Calculated properties

GeSi9 (Cm) was studied in PBEsol, where its unit cell volume (20 atoms) equals 407.6 Å³.
Within r2SCAN, Ti2VC3 (P-3m1) is found to have a unit cell volume (Z = 1) of 58.14 Å³.
Ti4Hg2ON (P-3m1) was studied in r2SCAN, where its unit cell volume (Z = 1) equals 113.6 Å³.
Ba2PbB6O12 (R-3c) was studied in r²SCAN+rVV10, where its unit cell volume (hexagonal axes) equals 1642 Å³, its number of formula units Z equals 6 and its volume per atom equals 13.03 Å³.
ZrWN2 (R-3m) was studied in r2SCAN, where its unit cell volume (hexagonal axes, Z = 3) equals 132.1 Å³.
Within r2SCAN, Au2PbP2 (Cmcm) is found to have a unit cell volume (20 atoms) of 423.7 Å³.
Within PBEsol, Mg2CdZn2Se5 (R3m) is found to have a unit cell volume (hexagonal axes, 30 atoms) of 748.5 Å³ and a volume per atom of 24.95 Å³.
Bi4P3Se (Pm) was studied in PBEsol, where its unit cell volume (8 atoms) equals 203.5 Å³.
BaMn2As2 (P-3m1) was studied in r²SCAN+rVV10, where its unit cell volume (Z = 1) equals 123.5 Å³ and its volume per atom equals 24.70 Å³.
ScHfAg4 (P4/mmm) was studied in r2SCAN, where its unit cell volume (6 atoms) equals 110.7 Å³.
Within r2SCAN, ErAlGe (Cmcm) is found to have a unit cell volume (Z = 4) of 236.0 Å³.
CsCl-type CsBr (Pm-3m) was studied in SevenNet-l3i5 (machine-learned potential), where its unit cell volume equals 84.87 Å³ and its number of atoms in the cell equals 2.
Within r²SCAN+D3(BJ), Ti2VReS8 (Imm2) is found to have a unit cell volume (24 atoms) of 434.1 Å³ and a volume per atom of 18.09 Å³.
PtCo2GeSi2 (Amm2) was studied in PET-OMat-S (machine-learned potential), where its unit cell volume equals 169.5 Å³ and its number of atoms in the cell equals 12.
WMo2S6 (Cm) was studied in PET-MAD-S 1.6+D3(BJ) (machine-learned potential), where its unit cell volume (18 atoms) equals 320.3 Å³ and its volume per atom equals 17.80 Å³.
Within MS0, La2Pt (I4/mcm) is found to have a unit cell volume of 346.4 Å³ and a number of formula units Z of 4.
MnNiP2 (P-3m1) was studied in SevenNet-l3i5 (machine-learned potential), where its unit cell volume equals 50.13 Å³ and its number of formula units Z equals 1.
Within r2SCAN, AsP (R3m) is found to have a unit cell volume (hexagonal axes, Z = 3) of 158.6 Å³.
Within PBEsol, YCuSn (P6_3mc) is found to have a unit cell volume (Z = 2) of 124.8 Å³.
H2HgNBr (Pmma) was studied in rev-vdW-DF2, where its unit cell volume (Z = 2) equals 167.0 Å³.
Within PBEsol, CrIr3 (P2/m) (remark: not the ground state; doubtful: it relaxed to a cell whose proportions differ from the given one's by over 8%) is found to have a unit cell volume of 53.76 Å³, a number of formula units Z of 1 and a volume per atom of 13.44 Å³.
Within SevenNet-0 (machine-learned potential), HfTaIr6 (Fm-3m) is found to have a unit cell volume of 490.9 Å³ and a number of formula units Z of 4.
Within r2SCAN, YBi2O4Cl (P4/mmm) is found to have a unit cell volume (8 atoms) of 133.8 Å³ and a volume per atom of 16.73 Å³.
CaPt2ZnGa (P4/nmm) was studied in r2SCAN, where its unit cell volume (10 atoms) equals 183.8 Å³.
HfZr2AlN (Cmcm) was studied in PET-OMat-S (machine-learned potential), where its unit cell volume (20 atoms) equals 346.5 Å³ and its volume per atom equals 17.32 Å³.
Ti5TaC5 (C2/m) was studied in r2SCAN, where its unit cell volume (22 atoms) equals 247.3 Å³ and its volume per atom equals 11.24 Å³.
Within HSE06, ZrCu2SiGe (Cmcm) is found to have a unit cell volume (20 atoms) of 298.3 Å³ and a volume per atom of 14.91 Å³.
Within OFR2, Ti (Cccm) is found to have a unit cell volume (12 atoms) of 202.7 Å³.
NaCO2 (P2_1/c) was studied in PET-OMat-S+D3(BJ) (machine-learned potential), where its unit cell volume (16 atoms) equals 188.7 Å³ and its volume per atom equals 11.80 Å³.
Zr4BN3 (Pm-3m) was studied in PBEsol, where its unit cell volume equals 98.52 Å³, its number of atoms in the cell equals 8 and its volume per atom equals 12.31 Å³.
SrOsO3 (Pnma) was studied in r2SCAN, where its unit cell volume equals 246.6 Å³ and its number of formula units Z equals 4.
SnSiO4 (F-43m) was studied in r2SCAN, where its unit cell volume (24 atoms) equals 534.3 Å³ and its volume per atom equals 22.26 Å³.